When LiTb6Mg22 [R3m] is calculated with DFT-r2SCAN, the shear modulus is 22 GPa and the Young's modulus is 56 GPa.

When cubic SmCu4Ag intermetallic [F-43m] is calculated with DFT-r2SCAN, the shear modulus is 39.3 GPa, the Young's modulus is 106 GPa, the Poisson ratio is 0.35, the density is 9.36 g/cm³, the hydrostatic bulk modulus is 116 GPa and the universal anisotropy index is 0.03.

When BiB3O6 [Pca21] is calculated with DFT-r2SCAN, the shear modulus is 116 GPa and the Young's modulus is 279 GPa.